r2SCAN+rVV10 gives ThOBr (#166) a cell volume V (hexagonal axes) of 425.9 Å³ and a number of formula units Z of 6.
DFT-PBEsol gives AgZn (#227) a volume of the unit cell (Z = 16) of 492.6 Å³.